compound & symmetry & functional & result \\
\hline
CoLa$_{3}$ & Pnma & r2SCAN & unit cell volume 479.2 Å³; number of atoms in the cell 16 \\
CaSnO3 & R-3 & r²SCAN+rVV10+SOC & unit cell volume (hexagonal axes) 397.4 Å³; number of atoms in the cell 30 \\
Au$_{2}$CdSe$_{4}$Si & I$\bar{4}$2m & r2SCAN & unit cell volume (16 atoms) 405.3 Å³ \\
Au$_{4}$Cu$_{2}$Pd$_{3}$Sn & R$\bar{3}$m & r²SCAN+rVV10 & unit cell volume (hexagonal axes, 30 atoms) 471.0 Å³ \\